First-principles data

- Pd₂Ag₃ [P2₁/m]: r2SCAN meta-GGA density of electronic states at εF 0.40 per eV per atom
- PdPtNi₂ [P4/mmm], in the FePtNi₂ lattice: HSE06 hybrid DFT lowest optical phonon frequency at Γ (imaginary shown as negative) 122.3 cm-1